Task: estimate the r²SCAN shifted to the HSE06 gap result for Cs2CaV2O7 (No. 14).
Answer: direct optical absorption onset E_onset at 1 μm⁻¹ 5.20 eV, theoretical optical absorption onset relative to E_g 0.11 eV, direct optical absorption onset E_onset at 10 μm⁻¹ 5.29 eV, α at 589 nm (direct transitions only) 0.00 per μm and η_max of an ideal 0.5 μm thick solar cell (direct transitions only) 0.0 %

Q: What does r²SCAN+U give for ScCrO4 (No. 70)?
A: The magnetization M is 0.2 μ_B/atom.